Calculated properties

formula & space group & system & functional & remark & result \\
\hline
GeSb2Te4 & R3m & holes & r2SCAN + spin-orbit coupling & The undoped crystal's own electrons and holes change the coefficient by 10 μV/K or more up to 10¹⁹ per cm³ at 300 K, up to 10²⁰ at 600 K and up to 10²⁰ at 900 K, and the second set's often at heavier doping and lower temperature too. Those values hang on the overlap, and on giving electrons and holes the same relaxation time. r2SCAN can close a real gap. HSE06 gives these bands no gap & S at carrier concentration 1e+18 cm⁻³ and T = 600 K 44 uV/K; S at carrier concentration 1e+19 cm⁻³ and T = 600 K 61 uV/K; S at carrier concentration 1e+20 cm⁻³ and T = 600 K 113 uV/K; S at carrier concentration 1e+21 cm⁻³ and T = 600 K 40 uV/K \\
Cu2BeGeS4 & I-42m & holes & r2SCAN + spin-orbit coupling & The undoped crystal's own electrons and holes change the coefficient by 10 μV/K or more up to 10¹⁸ per cm³ at 600 K and up to 10¹⁹ at 900 K, and the second set's often at heavier doping and lower temperature too. Those values, of which some even have their sign reversed, hang on the gap, and on giving electrons and holes the same relaxation time. r2SCAN usually makes a gap too narrow. HSE06 gives these bands a gap of 1.53 eV & S at carrier concentration 1e+18 cm⁻³ and T = 600 K 607 uV/K; S at carrier concentration 1e+19 cm⁻³ and T = 600 K 449 uV/K; S at carrier concentration 1e+20 cm⁻³ and T = 600 K 258 uV/K; S at carrier concentration 1e+21 cm⁻³ and T = 600 K 114 uV/K \\
wolframite indium tantalate & P2/c, No. 13 & electrons in the conduction band & HSE06 + spin-orbit coupling & - & S at carrier concentration 1e+18 cm⁻³ and T = 600 K -671 uV/K; S at carrier concentration 1e+19 cm⁻³ and T = 600 K -473 uV/K; S at carrier concentration 1e+20 cm⁻³ and T = 600 K -280 uV/K; S at carrier concentration 1e+21 cm⁻³ and T = 600 K -128 uV/K \\
Cd$_2$Zn$_2$TeSe$_3$ & C2, No. 5 & electrons in the conduction band & r2SCAN + spin-orbit coupling & - & S at carrier concentration 1e+18 cm⁻³ and T = 600 K -304 uV/K; S at carrier concentration 1e+19 cm⁻³ and T = 600 K -132 uV/K \\
Ba$_3$Zn$_3$(TeO$_6$)(PO$_4$)$_2$ & P321, No. 150 & hole carriers & HSE06 + spin-orbit coupling & - & S at carrier concentration 1e+18 cm⁻³ and T = 600 K 767 uV/K; S at carrier concentration 1e+19 cm⁻³ and T = 600 K 569 uV/K; S at carrier concentration 1e+20 cm⁻³ and T = 600 K 370 uV/K; S at carrier concentration 1e+21 cm⁻³ and T = 600 K 173 uV/K \\
Sr$_4$Hf$_3$O$_{10}$ & I4/mmm, No. 139 & hole carriers & r2SCAN + spin-orbit coupling & - & S at carrier concentration 1e+18 cm⁻³ and T = 600 K 784 uV/K; S at carrier concentration 1e+19 cm⁻³ and T = 600 K 586 uV/K; S at carrier concentration 1e+20 cm⁻³ and T = 600 K 390 uV/K; S at carrier concentration 1e+21 cm⁻³ and T = 600 K 207 uV/K \\
BiInSeS$_2$ & P2$_1$/m, No. 11 & electrons in the conduction band & r2SCAN + spin-orbit coupling & The undoped crystal's own electrons and holes change the coefficient by 10 μV/K or more up to 10¹⁸ per cm³ at 900 K, and the second set's often at heavier doping and lower temperature too. Those values hang on the gap, and on giving electrons and holes the same relaxation time. r2SCAN usually makes a gap too narrow. HSE06 gives these bands a gap of 1.35 eV & S at carrier concentration 1e+18 cm⁻³ and T = 600 K -528 uV/K; S at carrier concentration 1e+19 cm⁻³ and T = 600 K -332 uV/K; S at carrier concentration 1e+20 cm⁻³ and T = 600 K -159 uV/K; S at carrier concentration 1e+21 cm⁻³ and T = 600 K -38 uV/K \\
C$_4$H$_{12}$F$_2$Ga$_2$N$_2$O$_8$P$_2$ & P$\bar{1}$, No. 2 & electrons in the conduction band & HSE06 + spin-orbit coupling & - & S at carrier concentration 1e+18 cm⁻³ and T = 600 K -542 uV/K; S at carrier concentration 1e+19 cm⁻³ and T = 600 K -345 uV/K; S at carrier concentration 1e+20 cm⁻³ and T = 600 K -162 uV/K; S at carrier concentration 1e+21 cm⁻³ and T = 600 K -40 uV/K \\
Ru2ZrSi & Fm-3m & electrons & r2SCAN + spin-orbit coupling & The undoped crystal's own electrons and holes change the coefficient by 10 μV/K or more up to 10¹⁹ per cm³ at 600 K and up to 10²⁰ at 900 K, and the second set's often at heavier doping and lower temperature too. Those values, of which some even have their sign reversed, hang on the gap, and on giving electrons and holes the same relaxation time. HSE06 gives these bands a gap of 0.89 eV & S at carrier concentration 1e+18 cm⁻³ and T = 600 K 102 uV/K; S at carrier concentration 1e+19 cm⁻³ and T = 600 K -358 uV/K; S at carrier concentration 1e+20 cm⁻³ and T = 600 K -349 uV/K; S at carrier concentration 1e+21 cm⁻³ and T = 600 K -163 uV/K \\
Ca2AgSi3 & Fmmm & electrons & r2SCAN + spin-orbit coupling & The undoped crystal's own electrons and holes change the coefficient by 10 μV/K or more up to 10²⁰ per cm³ at 300 K, up to 10²¹ at 600 K and up to 10²¹ at 900 K, and the second set's often at heavier doping and lower temperature too. Those values hang on the overlap, and on giving electrons and holes the same relaxation time. r2SCAN can close a real gap. HSE06 gives these bands no gap & S at carrier concentration 1e+18 cm⁻³ and T = 600 K -10 uV/K; S at carrier concentration 1e+19 cm⁻³ and T = 600 K -10 uV/K; S at carrier concentration 1e+20 cm⁻³ and T = 600 K -10 uV/K; S at carrier concentration 1e+21 cm⁻³ and T = 600 K -23 uV/K \\
AgAlSnTe$_4$ & I$\bar{4}$, No. 82 & electrons in the conduction band & r2SCAN + spin-orbit coupling & The undoped crystal's own electrons and holes change the coefficient by 10 μV/K or more up to 10¹⁹ per cm³ at 900 K, and the second set's often at heavier doping and lower temperature too. Those values hang on the gap, and on giving electrons and holes the same relaxation time. r2SCAN usually makes a gap too narrow. HSE06 gives these bands a gap of 0.96 eV & S at carrier concentration 1e+18 cm⁻³ and T = 600 K -467 uV/K; S at carrier concentration 1e+19 cm⁻³ and T = 600 K -280 uV/K; S at carrier concentration 1e+20 cm⁻³ and T = 600 K -120 uV/K; S at carrier concentration 1e+21 cm⁻³ and T = 600 K -70 uV/K \\
Ba3Y(BO3)3 & R-3 & holes & r2SCAN + spin-orbit coupling & The holes are so heavy that they may hop rather than move in bands, which the calculation assumes & S at carrier concentration 1e+18 cm⁻³ and T = 600 K 798 uV/K; S at carrier concentration 1e+19 cm⁻³ and T = 600 K 600 uV/K; S at carrier concentration 1e+20 cm⁻³ and T = 600 K 401 uV/K; S at carrier concentration 1e+21 cm⁻³ and T = 600 K 198 uV/K \\
PbTa2V2O11 & R-3m & holes & HSE06 + spin-orbit coupling & - & S at carrier concentration 1e+18 cm⁻³ and T = 600 K 747 uV/K; S at carrier concentration 1e+19 cm⁻³ and T = 600 K 549 uV/K; S at carrier concentration 1e+20 cm⁻³ and T = 600 K 354 uV/K; S at carrier concentration 1e+21 cm⁻³ and T = 600 K 179 uV/K \\
NaZnZr$_2$F$_{11}$ & C2/m, No. 12 & electrons in the conduction band & r2SCAN + spin-orbit coupling & The electrons are so heavy that they may hop rather than move in bands, which the calculation assumes & S at carrier concentration 1e+18 cm⁻³ and T = 600 K -800 uV/K; S at carrier concentration 1e+19 cm⁻³ and T = 600 K -602 uV/K; S at carrier concentration 1e+20 cm⁻³ and T = 600 K -403 uV/K; S at carrier concentration 1e+21 cm⁻³ and T = 600 K -197 uV/K \\
Ba2Cu2S3 & C2/m & holes & r2SCAN + spin-orbit coupling & The undoped crystal's own electrons and holes change the coefficient by 10 μV/K or more up to 10¹⁸ per cm³ at 600 K and up to 10¹⁹ at 900 K, and the second set's often at heavier doping and lower temperature too. Those values, of which some even have their sign reversed, hang on the gap, and on giving electrons and holes the same relaxation time. r2SCAN usually makes a gap too narrow. HSE06 gives these bands a gap of 1.49 eV & S at carrier concentration 1e+18 cm⁻³ and T = 600 K 604 uV/K; S at carrier concentration 1e+19 cm⁻³ and T = 600 K 488 uV/K; S at carrier concentration 1e+20 cm⁻³ and T = 600 K 295 uV/K; S at carrier concentration 1e+21 cm⁻³ and T = 600 K 132 uV/K \\
lithiotantite (LiTa$_3$O$_8$) & - & electrons in the conduction band & r2SCAN + spin-orbit coupling & - & S at carrier concentration 1e+18 cm⁻³ and T = 600 K -750 uV/K; S at carrier concentration 1e+19 cm⁻³ and T = 600 K -552 uV/K; S at carrier concentration 1e+20 cm⁻³ and T = 600 K -354 uV/K; S at carrier concentration 1e+21 cm⁻³ and T = 600 K -163 uV/K \\
C$_{12}$H$_{24}$CaCl$_2$N$_6$O$_7$ & C2, No. 5 & hole carriers & r2SCAN + spin-orbit coupling & - & S at carrier concentration 1e+18 cm⁻³ and T = 600 K 752 uV/K; S at carrier concentration 1e+19 cm⁻³ and T = 600 K 554 uV/K; S at carrier concentration 1e+20 cm⁻³ and T = 600 K 354 uV/K; S at carrier concentration 1e+21 cm⁻³ and T = 600 K 145 uV/K \\
NH4GaF4 & I4/mcm & holes & HSE06 + spin-orbit coupling & - & S at carrier concentration 1e+18 cm⁻³ and T = 600 K 779 uV/K; S at carrier concentration 1e+19 cm⁻³ and T = 600 K 581 uV/K \\
gallium(III) selenide & I4$_1$md, No. 109 & electrons in the conduction band & HSE06 + spin-orbit coupling & - & S at carrier concentration 1e+18 cm⁻³ and T = 600 K -602 uV/K; S at carrier concentration 1e+19 cm⁻³ and T = 600 K -405 uV/K; S at carrier concentration 1e+20 cm⁻³ and T = 600 K -218 uV/K; S at carrier concentration 1e+21 cm⁻³ and T = 600 K -83 uV/K \\
Bi2Ge3Se6 & R3m & electrons & HSE06 + spin-orbit coupling & - & S at carrier concentration 1e+18 cm⁻³ and T = 600 K -7 uV/K; S at carrier concentration 1e+19 cm⁻³ and T = 600 K -7 uV/K; S at carrier concentration 1e+20 cm⁻³ and T = 600 K -8 uV/K; S at carrier concentration 1e+21 cm⁻³ and T = 600 K -21 uV/K \\
type-II clathrate germanium & - & hole carriers & HSE06 & - & S at carrier concentration 1e+18 cm⁻³ and T = 600 K 679 uV/K; S at carrier concentration 1e+19 cm⁻³ and T = 600 K 482 uV/K; S at carrier concentration 1e+20 cm⁻³ and T = 600 K 290 uV/K; S at carrier concentration 1e+21 cm⁻³ and T = 600 K 131 uV/K \\
CdSnSbAs & Cc, No. 9 & electrons in the conduction band & HSE06 + spin-orbit coupling & - & S at carrier concentration 1e+18 cm⁻³ and T = 600 K -116 uV/K; S at carrier concentration 1e+19 cm⁻³ and T = 600 K -66 uV/K \\
Ca$_2$Zn$_2$P$_3$ & C2/m, No. 12 & hole carriers & HSE06 + spin-orbit coupling & - & S at carrier concentration 1e+18 cm⁻³ and T = 600 K 561 uV/K; S at carrier concentration 1e+19 cm⁻³ and T = 600 K 364 uV/K; S at carrier concentration 1e+20 cm⁻³ and T = 600 K 170 uV/K; S at carrier concentration 1e+21 cm⁻³ and T = 600 K 24 uV/K \\
BeAs$_2$ & P2$_1$/c, No. 14 & electrons in the conduction band & r2SCAN + spin-orbit coupling & The undoped crystal's own electrons and holes change the coefficient by 10 μV/K or more up to 10¹⁸ per cm³ at 900 K, and the second set's often at heavier doping and lower temperature too. Those values hang on the gap, and on giving electrons and holes the same relaxation time. r2SCAN usually makes a gap too narrow. HSE06 gives these bands a gap of 1.40 eV & S at carrier concentration 1e+18 cm⁻³ and T = 600 K -636 uV/K; S at carrier concentration 1e+19 cm⁻³ and T = 600 K -438 uV/K; S at carrier concentration 1e+20 cm⁻³ and T = 600 K -243 uV/K; S at carrier concentration 1e+21 cm⁻³ and T = 600 K -69 uV/K \\
Sr$_5$Bi$_2$O$_2$ & P4/mmm, No. 123 & electrons in the conduction band & HSE06 + spin-orbit coupling & - & S at carrier concentration 1e+18 cm⁻³ and T = 600 K -431 uV/K; S at carrier concentration 1e+19 cm⁻³ and T = 600 K -239 uV/K; S at carrier concentration 1e+20 cm⁻³ and T = 600 K -84 uV/K \\
BaZr(AsO$_4$)$_2$ & C2/m, No. 12 & hole carriers & r2SCAN + spin-orbit coupling & - & S at carrier concentration 1e+18 cm⁻³ and T = 600 K 794 uV/K; S at carrier concentration 1e+19 cm⁻³ and T = 600 K 596 uV/K; S at carrier concentration 1e+20 cm⁻³ and T = 600 K 398 uV/K; S at carrier concentration 1e+21 cm⁻³ and T = 600 K 202 uV/K \\
CaIr$_2$Ge$_2$ & I4/mmm, No. 139 & hole carriers & r2SCAN + spin-orbit coupling & The undoped crystal's own electrons and holes change the coefficient by 10 μV/K or more up to 10²¹ per cm³ at 300 K, up to 10²¹ at 600 K and up to 10²¹ at 900 K, and the second set's often at heavier doping and lower temperature too. Those values, of which some even have their sign reversed, hang on the overlap, and on giving electrons and holes the same relaxation time & S at carrier concentration 1e+18 cm⁻³ and T = 600 K -1 uV/K; S at carrier concentration 1e+19 cm⁻³ and T = 600 K -1 uV/K; S at carrier concentration 1e+20 cm⁻³ and T = 600 K -2 uV/K; S at carrier concentration 1e+21 cm⁻³ and T = 600 K -2 uV/K \\
Mg$_2$PdO$_4$ & Imma, No. 74 & electrons in the conduction band & HSE06 + spin-orbit coupling & - & S at carrier concentration 1e+18 cm⁻³ and T = 600 K -679 uV/K; S at carrier concentration 1e+19 cm⁻³ and T = 600 K -481 uV/K; S at carrier concentration 1e+20 cm⁻³ and T = 600 K -287 uV/K; S at carrier concentration 1e+21 cm⁻³ and T = 600 K -122 uV/K \\
NbSeCl3 & P2/c & electrons & HSE06 + spin-orbit coupling & - & S at carrier concentration 1e+18 cm⁻³ and T = 600 K -677 uV/K; S at carrier concentration 1e+19 cm⁻³ and T = 600 K -479 uV/K; S at carrier concentration 1e+20 cm⁻³ and T = 600 K -283 uV/K; S at carrier concentration 1e+21 cm⁻³ and T = 600 K -98 uV/K \\
chromyl fluoride & P2$_1$/c, No. 14 & electrons in the conduction band & r2SCAN + spin-orbit coupling & The electrons are so heavy that they may hop rather than move in bands, which the calculation assumes & S at carrier concentration 1e+18 cm⁻³ and T = 600 K -840 uV/K; S at carrier concentration 1e+19 cm⁻³ and T = 600 K -642 uV/K; S at carrier concentration 1e+20 cm⁻³ and T = 600 K -444 uV/K; S at carrier concentration 1e+21 cm⁻³ and T = 600 K -245 uV/K \\
magnesium fluorosulfate & P$\bar{3}$, No. 147 & electrons in the conduction band & r2SCAN + spin-orbit coupling & - & S at carrier concentration 1e+18 cm⁻³ and T = 600 K -518 uV/K; S at carrier concentration 1e+19 cm⁻³ and T = 600 K -322 uV/K; S at carrier concentration 1e+20 cm⁻³ and T = 600 K -142 uV/K \\
Zn4TeSe3 & R3m & holes & HSE06 + spin-orbit coupling & - & S at carrier concentration 1e+18 cm⁻³ and T = 600 K 476 uV/K; S at carrier concentration 1e+19 cm⁻³ and T = 600 K 278 uV/K; S at carrier concentration 1e+20 cm⁻³ and T = 600 K 93 uV/K \\